Calculated properties

| Formula | Space group | Method | Result |
|---|---|---|---|
| RbNaAt2 | R-3m | r2SCAN shifted to the HSE06 gap + SOC | direct absorption onset at α = 1 μm⁻¹ 2.78 eV; computed onset energy in excess of the band gap Eg 0.02 eV; direct absorption onset at α = 10 μm⁻¹ 4.10 eV; direct-transition absorption coefficient α(589 nm) 0.00 per μm; ideal solar cell efficiency for a 0.5 μm thick absorber with direct absorption only 7.2 % |
| P1 Ru1 Ta1 | Pnma | BLYP | computed energy band gap 0.00 eV |